Calculated properties

crystal  symmetry  method  result
PtN2Se2  C2/m  r2SCAN+rVV10  in-plane electron mass 0.44 m₀; electron DOS effective mass 4.3 m₀; effective density of states at the conduction band edge at 300 K 2.2e+20 per cm³; energy offset of the second conduction band from the first 0.50 eV; hole effective mass mh* 4.4 m₀; hole effective mass parallel to the layers 3.0 m₀
Sn2SeS3  Pmn2_1  r2SCAN+rVV10  in-plane electron mass 0.36 m₀; electron DOS effective mass 0.86 m₀; effective density of states at the conduction band edge at 300 K 2e+19 per cm³; energy offset of the second conduction band from the first 0.00 eV; hole effective mass mh* 0.69 m₀; hole effective mass parallel to the layers 0.51 m₀
FeBrCl  Cmc2_1  r2SCAN+U+rVV10  in-plane electron mass 1.4 m₀; electron DOS effective mass 3.7 m₀; effective density of states at the conduction band edge at 300 K 1.8e+20 per cm³; ΔE to next CB (same spin) 0.88 eV; hole effective mass mh* 5.1 m₀; hole effective mass parallel to the layers 3.4 m₀
ramanite-(Rb) (RbB5O6(OH)4·2H2O)  -  r2SCAN+rVV10  in-plane electron mass 0.61 m₀; electron DOS effective mass 0.59 m₀; effective density of states at the conduction band edge at 300 K 1.1e+19 per cm³; energy offset of the second conduction band from the first 0.85 eV; hole effective mass mh* 18 m₀; hole effective mass parallel to the layers 17 m₀
copper magnesium chloride (CuMg5Cl12)  C2/m  r2SCAN+rVV10  in-plane electron mass 15 m₀; electron DOS effective mass 14 m₀; effective density of states at the conduction band edge at 300 K 1.3e+21 per cm³; ΔE to next CB (same spin) 4.50 eV; exchange splitting between the conduction band minima of the two spin channels 4.53 eV; hole effective mass mh* 25 m₀
CuZnBr3  C2/m  r2SCAN+rVV10  in-plane electron mass 0.30 m₀; electron DOS effective mass 0.32 m₀; effective density of states at the conduction band edge at 300 K 4.5e+18 per cm³; energy offset of the second conduction band from the first 0.97 eV; hole effective mass mh* 2.8 m₀; hole effective mass parallel to the layers 1.9 m₀
Sc(OH)2Cl  P21/m  r2SCAN+rVV10  in-plane electron mass 2.9 m₀; electron DOS effective mass 2.7 m₀; effective density of states at the conduction band edge at 300 K 1.1e+20 per cm³; energy offset of the second conduction band from the first 0.31 eV; hole effective mass mh* 1.8 m₀; hole effective mass parallel to the layers 1.5 m₀
Cu2O(SeO3)2  Pba2  r2SCAN+rVV10  in-plane electron mass 1.1 m₀; electron DOS effective mass 2.0 m₀; effective density of states at the conduction band edge at 300 K 7.3e+19 per cm³; energy offset of the second conduction band from the first 0.23 eV; hole effective mass mh* 9.7 m₀; hole effective mass parallel to the layers 8.7 m₀
V3OF11  P-1  r2SCAN+U+rVV10  in-plane electron mass 11 m₀; electron DOS effective mass 10 m₀; effective density of states at the conduction band edge at 300 K 8.1e+20 per cm³; ΔE to next CB (same spin) 0.03 eV; exchange splitting between the conduction band minima of the two spin channels 0.09 eV; hole effective mass mh* 8.5 m₀
francisite-type BiCu3O2(SeO3)2Br  -  r2SCAN+rVV10  in-plane electron mass 1.5 m₀; electron DOS effective mass 1.1 m₀; effective density of states at the conduction band edge at 300 K 2.9e+19 per cm³; ΔE to next CB (same spin) 0.06 eV; exchange splitting between the conduction band minima of the two spin channels 2.12 eV; hole effective mass mh* 2.1 m₀
CdSb2F12  P-1  r2SCAN+rVV10  in-plane electron mass 0.63 m₀; electron DOS effective mass 0.66 m₀; effective density of states at the conduction band edge at 300 K 1.3e+19 per cm³; energy offset of the second conduction band from the first 1.52 eV; hole effective mass mh* 15 m₀; hole effective mass parallel to the layers 16 m₀
indium trichloride  C2/m  r2SCAN+rVV10  in-plane electron mass 0.58 m₀; electron DOS effective mass 0.54 m₀; effective density of states at the conduction band edge at 300 K 1e+19 per cm³; energy offset of the second conduction band from the first 0.63 eV; hole effective mass mh* 3.2 m₀; hole effective mass parallel to the layers 5.0 m₀
calcium magnesium bromide (Ca5MgBr12)  C2/m  r2SCAN+rVV10  in-plane electron mass 0.80 m₀; electron DOS effective mass 3.5 m₀; effective density of states at the conduction band edge at 300 K 1.7e+20 per cm³; energy offset of the second conduction band from the first 0.07 eV; hole effective mass mh* 1.2 m₀; hole effective mass parallel to the layers 2.8 m₀
cesium lithium oxide (CsLiO)  Cmce  r2SCAN+rVV10  in-plane electron mass 0.61 m₀; electron DOS effective mass 1.2 m₀; effective density of states at the conduction band edge at 300 K 3.1e+19 per cm³; energy offset of the second conduction band from the first 0.19 eV; hole effective mass mh* 4.2 m₀; hole effective mass parallel to the layers 3.1 m₀